Calculated properties

At the r2SCAN+rVV10 level, AgMg2AlTe4 in I-42m shows a unit cell volume (Z = 2) of 508.8 Å³.